{"formula": "intermetallic NiAg5In4", "sg": "#12", "case": "+1.2% isotropic strain within the (001) plane", "xc": "DFT (r2SCAN)", "remark": "doubtful", "strain energy per atom [meV/atom]": 1.712}
{"formula": "a-As43S27Ga21Se9", "xc": "r2SCAN with HSE06's shift", "remark": "a learned potential made the glass; this method failed a lab check: Tauc gap, between like materials", "calculated Tauc optical gap [eV]": 1.440}
{"formula": "intermetallic ZrTaGa", "sg": "#46", "xc": "DFT (r2SCAN)", "volume per atom [Å³/atom]": 18}
{"formula": "tungsten titanium molybdenum selenide (W2TiMoSe8)", "sg": "#156", "xc": "r2SCAN+rVV10", "E_form [eV per atom]": -0.8}
{"formula": "a-Se58Si42", "xc": "r2SCAN+rVV10", "remark": "a learned potential made the glass; its conductivities tend to be high", "κ_min (Cahill-Pohl, 300 K) [W m⁻¹ K⁻¹]": 0.32, "Cahill–Pohl κ_min(T → ∞) [W m⁻¹ K⁻¹]": 0.33, "longitudinal sound velocity [km s⁻¹]": 2.68, "shear sound velocity [km s⁻¹]": 1.54}
{"formula": "CsAuNpS3", "sg": "Cmcm", "xc": "r2SCAN+rVV10", "effective mass of electrons along the crystallographic a axis [m_0]": 1.8, "electron effective mass along the c axis [m_0]": 6.5}
{"formula": "intermetallic Ca2PdSn3", "sg": "#8", "xc": "r2SCAN+SOC", "volume per atom [Å³/atom]": 25}
{"formula": "intermetallic SrMgAu", "sg": "#62", "xc": "DFT (r2SCAN)", "volume per atom [Å³/atom]": 26}
{"formula": "intermetallic Ti12Ga3Al", "sg": "#123", "xc": "DFT (r2SCAN)", "net spin moment [μB per atom]": 0.0}
{"formula": "intermetallic YAuAl", "sg": "#189", "xc": "DFT (r2SCAN)", "Y 4d projected DOS at the Fermi level (states/eV per Y atom)": 0.75, "Au 5d projected DOS at the Fermi level (states/eV per Au atom)": 0.075, "Al 3p projected DOS at the Fermi level (states/eV per Al atom)": 0.45}
{"formula": "Fr2K4Fe2O5", "sg": "C2/m", "xc": "r2SCAN+U", "average electron effective mass [m_0]": 0.50}
{"formula": "Na6MgBr6Cl2", "sg": "#225", "xc": "hybrid DFT (HSE06)", "calculated minimum direct band gap [eV]": 5.78, "calculated Eg^SOC [eV]": 5.61, "calculated lowest direct energy gap with spin–orbit effects [eV]": 5.61}
{"formula": "BeHg2ZnTe4", "sg": "R3m", "case": "-1.2% biaxial strain in the (10-10) plane", "xc": "DFT (r2SCAN)", "strain energy per atom [meV/atom]": 2.241, "average in-plane stress (tensile positive) [GPa]": -0.987}
{"formula": "Fm-3m Ac(111) on Fm-3m LiCl(100), fit 2", "xc": "r2SCAN+rVV10", "minimum distance across the interface d_min [Å]": 3.23, "interface dipole (ID) [eV]": 0.883}
{"formula": "cesium gold selenide (CsAuSe3)", "sg": "#15", "xc": "HSE06 + spin-orbit coupling", "undoped Seebeck coefficient along the best-conducting direction at 900 K [μV/K]": -412, "thermopower S at 900 K (undoped, direction of second-highest electrical conductivity) [μV/K]": -386, "S (undoped, third-best conducting axis, 900 K) [μV/K]": 0}
{"formula": "La5Ge2C2", "sg": "Pbam", "xc": "DFT (r2SCAN)", "rms vibrational amplitude of C in the a direction at 298 K [Å]": 0.138, "C rms displacement from equilibrium along b, ⟨u_b²⟩^(1/2), at 298 K [Å]": 0.099, "root mean square atomic displacement (C, ∥ c, 298 K) [Å]": 0.091}
{"formula": "Am5As2O10Cl", "sg": "#12", "xc": "DFT (r2SCAN)", "average electron effective mass [m_0]": 23.00}
{"formula": "BiAlBr6", "sg": "P-1", "case": "electrons", "xc": "HSE06 + spin-orbit coupling", "thermoelectric power at 900 K and a carrier density of 1e+18 cm⁻³ [μV/K]": -682, "thermoelectric power at 900 K and a carrier density of 1e+19 cm⁻³ [μV/K]": -483, "thermoelectric power at 900 K and a carrier density of 1e+20 cm⁻³ [μV/K]": -284, "thermoelectric power at 900 K and a carrier density of 1e+21 cm⁻³ [μV/K]": -71}
{"formula": "alpha-SrGe(PO4)2", "xc": "DFT (r2SCAN)", "shear elastic modulus [GPa]": 57.2, "modulus of elasticity [GPa]": 140, "Poisson's ratio ν": 0.23, "ρ_calc [g/cm3]": 3.95, "bulk modulus B [GPa]": 74.4, "universal anisotropy": 0.93}
{"formula": "(110)-oriented intermetallic ZrRuRhGa surface", "sg": "#216", "case": "6.6 Å thick", "xc": "DFT (PBEsol)", "work function φ [eV]": 4.3}
{"formula": "Zn0.104Cd0.896S", "sg": "#186", "case": "random mixed crystal", "xc": "r2SCAN+rVV10", "mixing energy per atom (ΔE_mix) [meV/atom]": 5.0, "interaction parameter Ω [eV per shared site]": 0.107, "ρ_calc [g/cm3]": 4.75, "excess volume over the linear Vegard interpolation between end members [%]": -0.1}
{"formula": "HfZrPd", "sg": "I4mm", "xc": "DFT (r2SCAN)", "Fermi-level density of states [per eV per atom]": 0.62}
{"formula": "potassium technetium hydride (K3TcH8)", "sg": "#121", "xc": "DFT (r2SCAN)", "Tc–H nearest-neighbor distance [Å]": 1.68, "K–H nearest-neighbor distance [Å]": 2.62}
{"formula": "rubidium protactinium fluoride (Rb4PaF10)", "sg": "#12", "xc": "hybrid DFT (HSE06)", "calculated band-gap energy [eV]": 3.9}